a-Al0.8Si0.2O0.97N0.42/GaN gate stack / r2SCAN with hybrid band edges (remark: a learned potential made the glass) / valence band offset (VBO, barrier for holes from the semiconductor into the insulator) 0.28 eV
BaC2 in Cmmm / r2SCAN / net spin moment 0.00 Bohr magnetons per atom
orthorhombic ZrGe(010) deposited on cubic GeTe(110) / r2SCAN+rVV10 (remark: this method failed a lab check: work of separation) / ideal work of separation (W_sep) 1.57 J m-2
CsF2 in I4/mmm, neutral Cs self-interstitial, 30-atom cell / r2SCAN / displacement d_max of the most displaced host atom 1.597 angstrom
Ca2EuTaO6 in Pc / r2SCAN / absolute local spin moment on Eu including SOC 5.92 Bohr magnetons / total spin moment (SOC included) 5.98 μB per formula unit
KRbSb2S4 in C2 / r2SCAN+rVV10 shifted to the HSE06 gap / calculated blueshift of the absorption onset from the bandgap 0.20 eV / E_onset (direct absorption, α = 10/μm) 3.09 eV / α at 589 nm (direct transitions only) 0.00 per μm / ideal PCE at 0.5 μm absorber thickness (direct transitions only) 11.1 %
arsenic replacing silicon at the interface of C54 TiSi2(311) on Si(111), 1.3×10¹⁴ per cm² / r2SCAN (remark: an idealized interface; this method failed its lab check) / n-type Schottky barrier height 0.29 eV / p-type SBH 0.49 eV
PdRhIr in P-3m1, neutral vacancy on the Rh sublattice, 54-atom cell, from the pure elements / r2SCAN (remark: doubtful) / E_form 1.78 eV
Nb4Ta4Ti in I4/mmm, (301) slab / r2SCAN / surface energy σ 2.31 J m-2
In3La4Ge in Pmm2 / r2SCAN / Vzz(Ge) -5.75 ×10²¹ V/m² / (Vxx − Vyy)/Vzz at the Ge site 0.96 / absolute value of eQV_zz/h at the germanium nucleus 27.3 MHz / highest nuclear quadrupole resonance frequency of germanium 4.18 MHz
Al4Sc2InN7 in R3m, +1% biaxial strain in the (0001) plane / evGW0@r2SCAN / calculated smallest direct gap 2.828 eV
MgZnSi2P4 in I-4 / r2SCAN / peak center of the strongest Raman line 195 cm^-1 / percent area of the most intense Raman band 38 / absolute Raman efficiency of the dominant peak 520 ×10⁻⁹ per cm per sr / total Raman scattering efficiency 1400 ×10⁻⁹ per cm per sr / average ion-clamped dielectric constant 8.62
CuAuZn6 in P-1 / r2SCAN / unscreened Drude plasma energy 7.24 eV / ħω of the lowest plasmon 12.20 eV / plasmonic figure of merit −ε′/ε″ at 633 nm 0.48 / opaque-surface solar absorptance α_sol 27 % / light transmittance τv of a 10 nm layer 16 % / width of the energy range where the principal components of Re ε differ in sign 0.00 eV
TcRb3H8 in I-42m / r2SCAN / mn* parallel to the (001) plane 2.5 m_e / electron m* (∥ c) 1.0 m_e
Ag2CuAsSe4 in I-4, (110) surface, ending in half a plane of Se over AgAs / r2SCAN+rVV10 / WF 5.23 eV
Ga2Zn2SrBa2 in R-3m / r2SCAN+rVV10 / N_5d(EF) of Ba in states/(eV·Ba atom) 0.59 / N_4d(EF) of Sr in states/(eV·Sr atom) 0.43 / N_3d(EF) of Zn in states/(eV·Zn atom) 0.012 / N_4s(EF) of Ga in states/(eV·Ga atom) 0.015 / N_4p(EF) of Ga in states/(eV·Ga atom) 0.74
CdEu2As2 in Cmc21, (100) slab, CdEu2As2 termination above CdEu2As2 / r2SCAN+rVV10 / site-projected magnetic moment of the outermost Eu atoms 6.87 Bohr magnetons
Ta2SrLi2O7 in Cmcm / r2SCAN / modulus of rigidity (G) 90.1 GPa / Young's modulus (Y) 219 GPa / Poisson's ratio σ 0.22 / ρ 6.78 g cm⁻³ / K 111 GPa / universal elastic anisotropy index 0.95
GeHfO4 in C2221 / r2SCAN (remark: without LO-TO splitting) / highest optical phonon frequency at Γ 1033 cm^-1
Cs2AgSbBr6 double perovskite in Fm-3m, neutral Br vacancy / r2SCAN+rVV10 / net moment change per monovacancy (ΔM_vac) 1 Bohr magnetons
TiN in R3m / r2SCAN / occupation n_3d per Ti atom 2.5 / centre of gravity of the occupied Ti 3d states with respect to the Fermi energy -3.69 eV / occupation n_2p per N atom 4.2 / centre of gravity of the occupied N 2p states with respect to the Fermi energy -5.07 eV
PtCdGeO5 in C2/c, Pt antisite on the Cd site / r2SCAN with HSE06 band edges (remark: further charges may be stable) / (0/-) acceptor level above the valence band 1.83 eV / (0/-) acceptor level below the conduction band 0.54 eV
Co2CdF6 in P-31m / r2SCAN+U / mn* parallel to the (001) plane 0.49 m_e / electron m* (∥ c) 0.52 m_e
WNa6P4 in P63mc / r2SCAN (remark: without LO-TO splitting) / highest optical phonon frequency at Γ 434 cm^-1